NbZrHf2O8 (space group Pmm2, #25) by MACE-MPA-0 (machine-learned potential) => unit cell volume 135.5 Å³, number of atoms in the cell 12
Co2Pd3RuSi3 (space group Amm2, #38) by r²SCAN => unit cell volume 237.4 Å³, number of atoms in the cell 18
ScRbC2S6 (space group R-3, #148) by GGA-PBEsol => unit cell volume (hexagonal axes, 30 atoms) 732.4 Å³
Al2PAs (space group Pca21, #29) by PET-OMat-S (machine-learned potential) => unit cell volume 324.9 Å³, number of formula units Z 4
GaAl3O6 (space group R3, #146) by PET-MAD-S 1.6 (machine-learned potential) => unit cell volume (hexagonal axes, 30 atoms) 263.9 Å³
PbTlPt (space group P4/mbm, #127) by r2SCAN+rVV10 => unit cell volume (Z = 4) 271.7 Å³
Al2InIr3 (space group P4/mmm, #123) by PET-OMat-S (machine-learned potential) => unit cell volume (6 atoms) 89.55 Å³
BN (space group Fmm2) by r2SCAN+rVV10 => unit cell volume 71.08 Å³, number of formula units Z 4
B2 YRh (space group Pm-3m) by TPSS => unit cell volume (2 atoms) 39.67 Å³
Ta5Rh (space group Cmmm) by r²SCAN => unit cell volume (Z = 2) 206.0 Å³
CuC2O4·3H2O (space group Pcca) by r2SCAN+rVV10 => unit cell volume (Z = 4) 617.0 Å³
AuAgCs6O2 (space group P-6m2, #187) by SCAN => unit cell volume (Z = 1) 384.2 Å³, volume per atom 38.42 Å³
Ag2MnSiO5 (space group P4/nmm) by PBE+U => unit cell volume (18 atoms) 228.2 Å³
Hf2ZrO6 (space group Immm) by GGA-PBEsol => unit cell volume 193.2 Å³, number of atoms in the cell 18
TiZrO4 (space group I-4m2, #119) by MACE-MPA-0 (machine-learned potential) => unit cell volume 161.0 Å³, number of atoms in the cell 12, volume per atom 13.41 Å³
zinc-blende GaN (space group F-43m) by GGA-PBEsol => unit cell volume 90.92 Å³, number of atoms in the cell 8, volume per atom 11.37 Å³
Re2O7 (space group P212121, #19) by r2SCAN+D3 (remark: D3 may have made this false) => unit cell volume 1018 Å³, number of formula units Z 8
Sn2In3Pt3 (space group Pmm2, #25) by MACE-MPA-0 (machine-learned potential) => unit cell volume (Z = 1) 183.6 Å³
NiAs-type FeSb by r²SCAN => unit cell volume (Z = 2) 73.88 Å³, volume per atom 18.47 Å³
HfGeTi2O8 (space group Pmm2, #25) by r²SCAN => unit cell volume (12 atoms) 136.2 Å³, volume per atom 11.35 Å³
TaInAg2O5 (space group P4mm, #99) by GGA-PBE => unit cell volume 135.0 Å³, number of formula units Z 1
Pb4Zn4S7Se (space group P3m1) by rev-vdW-DF2 => unit cell volume 424.2 Å³, number of atoms in the cell 16, volume per atom 26.51 Å³
Sb4Se3 (space group R-3m, #166) by r2SCAN+rVV10 => unit cell volume (hexagonal axes, Z = 3) 597.0 Å³
B2 CsBr by r2SCAN+D3 => unit cell volume 78.68 Å³, number of atoms in the cell 2